Task: estimate the DFT-PBEsol result for Ru3InSi2 in P4/mmm.
Answer: density of states within about 0.2 eV of the Fermi energy 0.523 states/eV per atom, Hill-averaged shear modulus GH 92.99 GPa, E_VRH 245.3 GPa, C11 427.6 GPa, C12 134.8 GPa and C13 152.2 GPa